Simulation summary

formula & space group & functional & result \\
\hline
CdGaAsS & Pmn2$_1$ & DFT-HSE06 & theoretical VBM–CBM gap 1.49 eV \\
FrBrF4 & Immm & r2SCAN with spin–orbit coupling & SOC-corrected r2SCAN band gap 3.82 eV \\